Task: estimate the r2SCAN+rVV10 result for the NiAl(110)–VSi2(11−21) (C40 structure) interface.
Answer: interfacial work of separation 2.80 J/m2, min(W_sep, 2γ_metal) 2.80 J/m2 and equilibrium interface separation deq 1.96 Å

Q: What does DFT (PBEsol) give for Cr4N (space group Cmmm)?
A: The density of states within about 0.2 eV of the Fermi energy is 1.056 states/eV per atom.

Q: What does r2SCAN meta-GGA give for Sc4Bi3Se (space group R-3m)?
A: The total magnetic moment per atom is 0.00 μ_B/atom.

Q: What does r2SCAN meta-GGA give for Ta2NbO7F (space group Cmmm)?
A: The electric field gradient (EFG) Vzz at tantalum nuclei is -42.5 ×10²¹ V/m², the asymmetry parameter of the electric field gradient at Ta is 0.83, the Ta quadrupolar coupling constant CQ (absolute value) is 3255 MHz, the highest zero-field quadrupole resonance frequency of the Ta nuclei is 646 MHz, the electric field gradient (EFG) Vzz at niobium nuclei is 17.6 ×10²¹ V/m² and the asymmetry parameter of the electric field gradient at Nb is 0.70.

Task: estimate the r2SCAN meta-GGA result for Ti6NbZn (space group P4/mmm).
Answer: average on-site plus induced spin moment μs per Nb 0.64 Bohr magnetons

Task: estimate the r2SCAN meta-GGA result for Mo2RhPd (space group P4/mmm).
Answer: electric field gradient (EFG) Vzz at molybdenum nuclei 0.35 ×10²¹ V/m², asymmetry parameter of the electric field gradient at Mo 0.00, Mo quadrupolar coupling constant CQ (absolute value) 0.186 MHz, highest zero-field quadrupole resonance frequency of the Mo nuclei 0.056 MHz, electric field gradient (EFG) Vzz at rhodium nuclei 0.04 ×10²¹ V/m² and electric field gradient (EFG) Vzz at palladium nuclei -0.75 ×10²¹ V/m²

Task: estimate the HSE06 hybrid DFT result for Ag2SeI4 (space group I4/m).
Answer: calculated direct gap Eg,dir 2.365 eV

Q: What does r2SCAN meta-GGA give for monoclinic YO(OH)?
A: The per-atom electron population of the occupied Y(4d) states is 1.2, the occupied Y 4d band centre relative to the VBM is -2.22 eV, the per-atom electron population of the occupied O(2p) states is 5.0, the occupied O 2p band centre relative to the VBM is -2.06 eV, the per-atom electron population of the occupied H(1s) states is 0.3 and the occupied H 1s band centre relative to the VBM is -5.81 eV.

Task: estimate the r2SCAN meta-GGA result for Nb4SnC2N (space group P-6m2).
Answer: Nb 4d partial density of states at the Fermi level per eV per Nb atom 0.57, Sn 5s partial density of states at the Fermi level per eV per Sn atom 0.041, Sn 5p partial density of states at the Fermi level per eV per Sn atom 0.26, C 2p partial density of states at the Fermi level per eV per C atom 0.096 and N 2p partial density of states at the Fermi level per eV per N atom 0.091

Task: estimate the r2SCAN meta-GGA result for a neutral Ru-on-Sc antisite in Sc3Ru2In3 (space group P31m) (simulation box of 24 atoms).
Answer: average outward movement of the atoms coordinating the defect site -0.089 Å and largest displacement magnitude among host-lattice atoms 0.290 Å

Task: estimate the r2SCAN meta-GGA result for BaMoTeO5F2 (space group P21/c).
Answer: B0 40 GPa

Q: What does DFT-LDA give for ordered SnS0.2Se0.4Te0.4 (space group R3m)?
A: The volume per atom is 27.0 Å³ per atom.

Q: What does r2SCAN meta-GGA give for Nb2CuZn (space group P4/mmm)?
A: The DOS at EF is 0.59 per eV per atom.

Q: What does r2SCAN meta-GGA give for Hf3Zr3MnBi2 (space group P-62m)?
A: The ΔEf is -0.23 eV atom⁻¹.

Task: estimate the SevenNet-0 (machine-learned potential) result for Cs2Rb6TeSe3 (space group Fmm2).
Answer: ΔEf -1.06 eV atom⁻¹

Task: estimate the r2SCAN+rVV10 with HSE06 band edges result for a Li substitutional on Mg in ordered Mg0.25Hg0.25Cd0.5Se (space group I-42m) (in the growth limit that most favours this defect).
Answer: formation energy with the Fermi level at midgap 0.40 eV

Task: estimate the HSE06 hybrid DFT result for Rb2MnF6 (space group P63mc) (spins alternating (0001) planes).
Answer: total magnetic moment per atom 0.00 μ_B/atom

Q: What does r2SCAN meta-GGA give for Ba2Au5Si2 (space group P4/mmm)?
A: The absorptive part of the interband relative permittivity at 0.5 eV is 28, the absorptive part of the interband relative permittivity at 0.75 eV is 21, the absorptive part of the interband relative permittivity at 1 eV is 16, the absorptive part of the interband relative permittivity at 1.25 eV is 20, the absorptive part of the interband relative permittivity at 1.5 eV is 18 and the absorptive part of the interband relative permittivity at 2 eV is 9.1.

Task: estimate the r2SCAN meta-GGA result for Ti3InC (space group Cmcm) (nonmagnetic calculation).
Answer: calculated density 5.81 g/cm³, crystal binding energy relative to isolated atoms 5.42 eV atom⁻¹ and N(EF) 0.721 per eV per atom

Q: What does revTPSS give for LaY2Al9 (space group R-3m)?
A: The density of states within about 0.4 eV of the Fermi energy is 0.496 states/eV per atom.

Task: estimate the r2SCAN meta-GGA result for a Sr substitutional on Ca in CaRuPd2Ga4 (space group R-3m) (1 of 4 replaced).
Answer: substitution energy E_sub -0.02 eV

Q: What does HSE06 hybrid DFT give for stannite-type Ag2ZnSnS4?
A: The frequency of the lowest Γ-point optical mode (negative values denote imaginary frequencies) is 49.58 cm^-1.

Q: What does r2SCANh give for Pb16Ti7SiO32 (space group Cm)?
A: The total magnetic moment per atom is 0.00 μ_B/atom.

Task: estimate the PET-OMAD-S (machine-learned potential) result for zincblende BeSe (space group F-43m) (under an applied pressure of 10 GPa).
Answer: volume per atom 15.2 Å³ per atom

Task: estimate the r2SCAN meta-GGA result for CaCo4B (space group P6/mmm).
Answer: ΔEf -0.04 eV atom⁻¹

Q: What does r2SCAN meta-GGA give for KLiBeF4 (space group P63)?
A: The energy above hull (E_hull) is 0.0 meV atom⁻¹, the crystal binding energy relative to isolated atoms is 4.72 eV atom⁻¹ and the calculated density is 2.32 g/cm³.

Q: What does r2SCAN meta-GGA give for Rh3Ir (space group Cmmm)?
A: The ρλ along the worst axis is 3.84 ×10⁻¹⁶ Ω m².

Q: What does r2SCAN+rVV10 give for RbSbSe2 (space group P-1)?
A: The Pugh ratio (K/G) is 1.82, the longitudinal sound velocity vL is 2.67 km/s, the transverse acoustic velocity is 1.50 km/s, the mean sound speed is 1.67 km/s, the Debye temperature TD is 156 K and the glass limit of κ_lat is 0.31 W/(m·K).

Q: What does r2SCAN meta-GGA give for VMn4Co10Ge5 (space group R-3m)?
A: The volume per atom is 11.6 Å³ per atom.

Task: estimate the r2SCAN meta-GGA result for Sr2BiZrO6 (space group P21/c) (remark: has imaginary modes; without LO-TO splitting).
Answer: top zone-centre optical mode 680 cm^-1

Q: What does HSE06 hybrid DFT give for ordered In0.2Al0.8As0.2P0.2Sb0.6 (space group P1)?
A: The calculated band gap is 1.41 eV.

Q: What does r2SCAN meta-GGA give for Nb impurity at the Ni site of the NiSi(010)/Si(001) heterointerface (areal density 1.69 × 10¹⁴ cm⁻²) (remark: a lone dopant may differ; an idealized interface; this method failed its lab check)?
A: The interfacial segregation energy relative to bulk NiSi is -1.03 eV and the change in n-type Schottky barrier height (doped − undoped) is 0.02 eV.